Computed values

Compound  Symmetry  System  Functional  Frequency at 50% cumulative lattice thermal conductivity for 100 nm grains [cm^-1]  Frequency at 90% cumulative lattice thermal conductivity for 100 nm grains [cm^-1]
Ag3Sn2Ge3P6  I-43m  at 600 K  DFT-r2SCAN  36  302
Ca2ZnSbAs  P21/m  at 300 K  r2SCAN+rVV10  50  121
CuF3  P6322  at 300 K  DFT-r2SCAN  111  238
ScSbO4  P21/c  at 300 K  DFT-r2SCAN  122  290